cotunnite-type SnCl2 (Pnma) by r2SCAN+rVV10 -> rms displacement at 298 K (Sn, a) 0.206 Å, rms displacement at 298 K (Sn, b) 0.199 Å, rms displacement at 298 K (Sn, c) 0.160 Å, rms displacement at 298 K (Cl, a) 0.158 Å, rms displacement at 298 K (Cl, b) 0.171 Å, rms displacement at 298 K (Cl, c) 0.163 Å
Cs3SbS4 (Pnma) by r2SCAN+rVV10 -> rms displacement at 298 K (Cs, a) 0.172 Å, rms displacement at 298 K (Cs, b) 0.198 Å, rms displacement at 298 K (Cs, c) 0.170 Å, rms displacement at 298 K (Sb, a) 0.128 Å, rms displacement at 298 K (Sb, b) 0.148 Å, rms displacement at 298 K (Sb, c) 0.127 Å
Cu4SnP10 (R3m) by r2SCAN -> rms displacement at 298 K (Cu, c) 0.092 Å, rms displacement at 298 K (Cu, perpendicular to c) 0.122 Å, rms displacement at 298 K (Sn, c) 0.104 Å, rms displacement at 298 K (Sn, perpendicular to c) 0.099 Å, rms displacement at 298 K (P, c) 0.076 Å, rms displacement at 298 K (P, perpendicular to c) 0.080 Å
CsFeS2 (Immm) by r2SCAN+rVV10 -> rms displacement at 298 K (Cs, a) 0.163 Å, rms displacement at 298 K (Cs, b) 0.167 Å, rms displacement at 298 K (Cs, c) 0.167 Å, rms displacement at 298 K (Fe, a) 0.103 Å, rms displacement at 298 K (Fe, b) 0.138 Å, rms displacement at 298 K (Fe, c) 0.153 Å
SrPdAs (P63/mmc) by r2SCAN -> rms displacement at 298 K (Sr, c) 0.098 Å, rms displacement at 298 K (Sr, perpendicular to c) 0.104 Å, rms displacement at 298 K (Pd, c) 0.112 Å, rms displacement at 298 K (Pd, perpendicular to c) 0.099 Å, rms displacement at 298 K (As, c) 0.127 Å, rms displacement at 298 K (As, perpendicular to c) 0.093 Å
CaTi4(PO4)6 (R-3) by r2SCAN -> rms displacement at 298 K (O, c) 0.108 Å, rms displacement at 298 K (O, perpendicular to c) 0.104 Å
Rb4In2S5 (P-1) by r2SCAN+rVV10 -> rms displacement at 298 K (S, a) 0.172 Å, rms displacement at 298 K (S, b) 0.147 Å, rms displacement at 298 K (S, c) 0.149 Å
CuMnO3 (P-1) by r2SCAN+U -> rms displacement at 298 K (Cu, a) 0.068 Å, rms displacement at 298 K (Cu, b) 0.067 Å, rms displacement at 298 K (Cu, c) 0.063 Å, rms displacement at 298 K (Mn, a) 0.053 Å, rms displacement at 298 K (Mn, b) 0.054 Å, rms displacement at 298 K (Mn, c) 0.057 Å